{"compound": "diamond-cubic germanium", "system": "Ar_i diffusion, q=0", "method": "HSE06", "migration barrier in all three dimensions [eV]": 1.33}
{"compound": "zincblende zinc telluride", "system": "V_Te-mediated Cl_Te diffusion, q=+1", "method": "r2SCAN", "energy barrier for three-dimensional migration [eV]": 1.96}
{"compound": "rutile titanium dioxide", "system": "V_O migration, q=+2", "method": "RPA+ on r²SCAN's orbitals", "remark": "not checked against measurements", "migration barrier for a nearest-neighbor hop of 2.54 Å [eV]": 0.84}
{"compound": "ZnO", "space_group": "P63mc", "system": "Si migration by the vacancy mechanism, wurtzite, on Zn's site, paired with a vacancy of Zn, charge 0", "method": "HSE06", "migration energy in the (0 0 1) plane [eV]": 2.63}
{"compound": "CaF2", "system": "Cu migration by the interstitial mechanism, fluorite-type, charge +2, unpaired electrons: 1", "method": "RPA+ on r²SCAN's orbitals", "remark": "this method missed its lab check", "migration barrier in all three dimensions [eV]": 2.18}
{"compound": "ordered crystalline IGZO", "system": "S_i diffusion, q=+2", "method": "HSE06", "Em along [0 1 0] [eV]": 1.52}
{"compound": "ZrO2", "system": "Zr migration by the vacancy mechanism, monoclinic, charge -4", "method": "HSE06", "remark": "not checked against measurements", "migration barrier for a nearest-neighbor hop of 3.35 Å [eV]": 2.12}
{"compound": "diamond-cubic carbon", "system": "Cl_i diffusion, q=+1", "method": "RPA+ on HSE06's orbitals", "remark": "In earlier runs, with the minimum in another orientation, r2SCAN's value in the smaller cell differed from the larger cell's by 0.24 eV; not checked against measurements", "migration barrier in all three dimensions [eV]": 0.87}
{"compound": "α-quartz silica", "system": "Cu_i diffusion, q=+1", "method": "r2SCAN", "remark": "this method missed its lab check", "Em along [0 0 1] [eV]": 0.07}
{"compound": "ordered ferroelectric Hf0.5Zr0.5O2", "system": "Sb_i diffusion, q=-1", "method": "r2SCAN", "remark": "In r2SCAN a form with the displaced host atom further from the guest, or the host further rearranged, lies up to 0.4 eV below the lowest compact form", "Em along [0 0 1] [eV]": 1.13, "upper limit of the migration energy within the (0 1 0) plane [eV]": 1.36, "three-dimensional diffusion barrier (upper limit) [eV]": 2.75}
{"compound": "zincblende zinc sulphide", "system": "Mg_i diffusion, q=+2", "method": "RPA+ on HSE06's orbitals", "remark": "this method missed its lab check", "migration barrier in all three dimensions [eV]": 0.97}
{"compound": "ZrSiO4", "system": "F migration by the interstitial mechanism, zircon-type, charge +1", "method": "CCSD(T) embedded in RPA+", "remark": "At the highest saddle the closed shell isn't the lowest electronic state; A doubles amplitude reaches 0.19, so one determinant may be a poor start; this method missed its lab check", "Em along [0 1 0] [eV]": 2.12}
{"compound": "rocksalt magnesium oxide", "system": "F_i diffusion, q=+1", "method": "CCSD(T) embedded in RPA+", "remark": "At the highest saddle the closed shell isn't the lowest electronic state; A doubles amplitude reaches 0.26, so one determinant may be a poor start; this method missed its lab check", "migration barrier in all three dimensions [eV]": 2.78}
{"compound": "α-quartz germania", "system": "He_i diffusion, q=0", "method": "r2SCAN", "Em along [0 0 1] [eV]": 0.16, "three-dimensional diffusion barrier (upper limit) [eV]": 0.80}
{"compound": "SiGe", "space_group": "F-43m", "system": "B migration by the interstitial mechanism, ordered zinc-blende, charge -1", "method": "r2SCAN", "energy barrier for three-dimensional migration [eV]": 0.59}
{"compound": "wurtzite aluminum nitride", "system": "Zr_i diffusion, q=+4", "method": "HSE06", "remark": "In r2SCAN a form with the displaced host atom further from the guest, or the host further rearranged, lies up to 0.6 eV below the lowest compact form", "migration energy in the (0 0 1) plane [eV]": 1.81}
{"compound": "tetragonal tin monoxide", "system": "Fe_i diffusion, q=+1, unpaired electrons: 3", "method": "HSE06", "migration energy in the (0 0 1) plane [eV]": 0.43}
{"compound": "monocalcium aluminate", "space_group": "P21/m", "system": "V_Ca migration, ion charge: 2, path: the easiest", "method": "HSE06 on a learned potential's paths", "barrier height for migration [eV]": 1.37}
{"compound": "Si", "system": "Co migration by the interstitial mechanism, diamond-cubic, charge 0, unpaired electrons: 1", "method": "CCSD(T) embedded in RPA+", "remark": "The program warned of embedding_open_shell_cut", "migration barrier in all three dimensions [eV]": 0.45}
{"compound": "CaMgAu", "space_group": "Pnma", "system": "V_Au migration, path: the easiest", "method": "r²SCAN on a learned potential's paths", "barrier height for migration [eV]": 1.76}
{"compound": "wurtzite beryllium oxide", "system": "Ca_i diffusion, q=+2", "method": "r2SCAN", "remark": "r2SCAN's barrier changed by +0.30 eV from the smaller supercell to the larger, so it may not be converged in the cell's size", "migration energy in the (0 0 1) plane [eV]": 1.93, "three-dimensional diffusion barrier (upper limit) [eV]": 2.13}
{"compound": "bcc niobium", "system": "V_Nb-mediated Pt_Nb diffusion", "method": "r2SCAN", "energy barrier for three-dimensional migration [eV]": 1.61, "highest solute-jump saddle-point energy Esp [eV]": 1.61, "activation energy for diffusion [eV]": 4.16, "vacancy formation energy [eV]": 2.82, "solute-vacancy binding energy (positive = attractive) [eV]": 0.28}
{"compound": "orthorhombic yttrium fluoride", "system": "Ag_i diffusion, q=+1", "method": "HSE06", "Em along [0 1 0] [eV]": 0.58}
{"compound": "3C-silicon carbide", "system": "V_Si-mediated Ga_Si diffusion, q=-2, unpaired electrons: 3", "method": "RPA+ on r²SCAN's orbitals", "remark": "The lowest form has the vacancy as far from the guest as the definition allows, so they may repel, and be kept together only by the definition; If the spin changes on the way, to 1 unpaired electrons, the barrier in r2SCAN could be as low as 3.69 eV; If the spin changes on the way, to 1 unpaired electrons, the barrier in HSE06 could be as low as 3.60 eV; r2SCAN's gap at that k-point is only 0.17 eV in one structure, and the RPA is unsure at small gaps; The program warned of lost_moment; this method missed its lab check", "migration barrier in all three dimensions [eV]": 3.84}
{"compound": "zincblende cadmium telluride", "system": "Be_i diffusion, q=+2", "method": "HSE06", "energy barrier for three-dimensional migration [eV]": 0.80}
{"compound": "Mg3BN3", "space_group": "P63/mmc", "system": "Mg migration by the vacancy mechanism, charge: 2, path: the easiest", "method": "HSE06 on a learned potential's paths", "barrier height for migration [eV]": 1.04}
{"compound": "Al2O3", "space_group": "R-3c", "system": "Au migration by the interstitial mechanism, corundum, charge -1", "method": "r2SCAN", "remark": "In r2SCAN a form with the displaced host atom further from the guest, or the host further rearranged, lies up to 0.1 eV below the lowest compact form", "energy barrier for three-dimensional migration [eV]": 1.20}
{"compound": "zincblende gallium antimonide", "system": "Mg_i diffusion, q=+2", "method": "HSE06", "migration barrier in all three dimensions [eV]": 0.67}
{"compound": "rocksalt potassium fluoride", "system": "V_K migration, q=-1", "method": "RPA+ on r²SCAN's orbitals", "migration barrier for a nearest-neighbor hop of 3.76 Å [eV]": 0.77}
{"compound": "polar orthorhombic hafnia", "system": "Sn_i diffusion, q=0", "method": "RPA+ on r²SCAN's orbitals", "remark": "this method missed its lab check", "Em along [1 0 0] [eV]": 1.46}
{"compound": "BiSb3Te6", "space_group": "R-3m", "system": "Te migration by the interstitial mechanism, path: the easiest", "method": "r²SCAN+rVV10 on a learned potential's paths", "barrier height for migration [eV]": 0.19}
{"compound": "hexagonal lanthana", "system": "B_i diffusion, q=+3", "method": "HSE06", "remark": "The lowest form's or the saddle's largest moves, in the smaller cell and then in HSE06, add up to over 0.8 Å, so HSE06's value is less sure; this method missed its lab check", "diffusion barrier in the (0 0 1) plane [eV]": 1.17}